LuNiAl4 (Cmcm) / r2SCAN / absorption of a small sphere in water (400 to 700 nm): 11 μm²/μm³ / absorption of a small sphere in water (700 to 1350 nm): 4.3 μm²/μm³
NiUSe3 (Pnma) / r2SCAN / states at the Fermi level: 0.080 per eV per atom
Rb<sub>12</sub>BaY<sub>13</sub>SbS<sub>25</sub> (R3, #146) / r2SCAN / formation energy: -2.12 eV/atom
ZnCr2O4 (Fd-3m) / r2SCAN+U / elastic constant (C11): 281 GPa / elastic constant (C12): 158 GPa / elastic constant (C44): 93.2 GPa
Li<sub>2</sub>BaMg<sub>2</sub>Si<sub>2</sub> (R-3m, #166), free holes / r2SCAN+SOC (remark: The undoped crystal's own electrons and holes change the coefficient by 10 μV/K or more up to 10²⁰ per cm³ at 300 K, up to 10²⁰ at 600 K and up to 10²⁰ at 900 K, and the second set's often at heavier doping and lower temperature too. Those values, of which some even have their sign reversed, hang on the overlap, and on giving electrons and holes the same relaxation time. r2SCAN can close a real gap. HSE06 gives these bands no gap) / Seebeck coefficient at 600 K (doping 1e+18 per cm³): -26 μV/K / Seebeck coefficient at 600 K (doping 1e+19 per cm³): -22 μV/K / Seebeck coefficient at 600 K (doping 1e+20 per cm³): 17 μV/K / Seebeck coefficient at 600 K (doping 1e+21 per cm³): 55 μV/K
RaRuTeO6 (P312) / r2SCAN / energy above hull: 0.0 meV/atom / cohesive energy: 4.69 eV/atom / density: 6.36 g/cm³ / formation energy with spin-orbit coupling: -1.671 eV/atom
AgBiS2 (R-3m) / r2SCAN+rVV10 / mean Bader basin volume (Ag): 31.7 Å³ / mean Bader basin volume (Bi): 21.8 Å³ / mean Bader basin volume (S): 29.3 Å³
Ba<sub>3</sub>Si<sub>6</sub>O<sub>9</sub>N<sub>4</sub> (P3, #143) / r2SCAN / highest mode slope: 6.4 cm-1/GPa / highest mode Gruneisen parameter: 0.55 / least Gruneisen parameter of modes from 50 cm-1: 0.18 / bulk modulus: 90 GPa
Hf<sub>3</sub>Ge<sub>2</sub>(110)/MgAs<sub>4</sub>(101) junction / r2SCAN+rVV10 (remark: this method failed a lab check: work of separation) / work of separation: 2.28 J/m²
ErBi<sub>2</sub>O<sub>4</sub>Cl (P4/mmm, #123), free holes / r2SCAN+SOC / highest power factor over relaxation time (with a coefficient of at least 100 microvolt per K, 300 K): 11 ×10¹⁰ W/(m K² s)
K2PdS2 (Immm), electrons / r2SCAN+SOC (remark: The undoped crystal's own electrons and holes change the coefficient by 10 μV/K or more up to 10¹⁸ per cm³ at 900 K, and the second set's often at heavier doping and lower temperature too. Those values hang on the gap, and on giving electrons and holes the same relaxation time. r2SCAN usually makes a gap too narrow. HSE06 gives these bands a gap of 2.24 eV) / Seebeck coefficient at 600 K (doping 1e+18 per cm³): -702 μV/K / Seebeck coefficient at 600 K (doping 1e+19 per cm³): -504 μV/K / Seebeck coefficient at 600 K (doping 1e+20 per cm³): -306 μV/K / Seebeck coefficient at 600 K (doping 1e+21 per cm³): -115 μV/K
EuMn<sub>7</sub>O<sub>12</sub> (Im-3, #204) / r2SCAN+U / electrons per atom (filled shells, O 2p): 5.0 / band centre from the Fermi level (filled shells, O 2p): -4.50 eV
MgVO(AsO4) (P212121) / r2SCAN / rms displacement along one axis at 0 K (Mg): 0.060 Å / rms displacement along one axis at 0 K (V): 0.040 Å / rms displacement along one axis at 0 K (As): 0.037 Å / rms displacement along one axis at 0 K (O): 0.060 Å
AsS<sub>2</sub> (P2<sub>1</sub>, #4), As(3d5/2) photoemission peak / HSE06 / binding energy from the valence band top: 41.41 eV
Na<sub>2</sub>ScBiS<sub>4</sub> (P2/m, #10) / r2SCAN+D3(BJ)-ATM (remark: without LO-TO splitting) / highest zone-center phonon frequency: 294 cm-1
FeSb2F12 (P-1) / HSE06 / sizes of the largest moments within atomic spheres (Fe): 3.50 μB